{"compound": "MgTe", "space_group": "No. 216", "method": "r2SCAN+rVV10", "density [g/cm³]": 3.78, "energy above competing phases [meV/atom]": -492, "cohesive energy [eV/atom]": 3.19, "measured": "MgTe (phase not stated): density 3.86 g/cm³, cohesive energy 132 kcal/mol (four-coordinate structure)"}
{"compound": "ZnPtCa2", "space_group": "No. 38", "method": "PET-OMat-S (machine-learned potential)", "lowest optical phonon at the zone centre (negative if imaginary) [cm⁻¹]": 86.57}
{"compound": "anti-Th3P4-type La4Sb3", "method": "a learned potential, quasi-harmonic to first order, on a structure that the potential relaxed and DFT didn't", "mean linear thermal expansion at 300 K by a learned potential [10⁻⁶/K]": 10.8, "mean linear thermal expansion from 300 to 1000 K by a learned potential [10⁻⁶/K]": 11.0, "mean Grüneisen parameter at 300 K by a learned potential": 1.61, "thermal pressure coefficient at 300 K by a learned potential [MPa/K]": 2.06, "thermal expansion along a at 300 K by a learned potential [10⁻⁶/K]": 10.8, "thermal expansion along b at 300 K by a learned potential [10⁻⁶/K]": 10.8}
{"compound": "LuLiO2", "space_group": "No. 141", "method": "r2SCAN+rVV10", "remark": "doubtful: it includes the strain energy of another functional's geometry", "formation energy [eV/atom]": -3.3}
{"compound": "NiY2O2", "space_group": "No. 139", "method": "DFT-r2SCAN", "remark": "only rough, in a semimetal", "ratio of the second-greatest to the greatest of the three principal plasma energies": 1}
{"compound": "Y2SSe2", "space_group": "P-6m2", "method": "PET-OMat-S (machine-learned potential)", "lowest optical phonon at the zone centre (negative if imaginary) [cm⁻¹]": 34.87}
{"compound": "6H-SiC", "space_group": "P63mc", "system": "+0.8% uniaxial strain along [0001]", "method": "DFT-PBEsol", "energy relative to the unstrained cell [meV/atom]": 1.084, "uniaxial stress, positive in tension [GPa]": 4.226}
{"compound": "AlB2N2P", "space_group": "No. 119", "method": "DFT-PBEsol", "mean electron effective mass [m_e]": 0.33}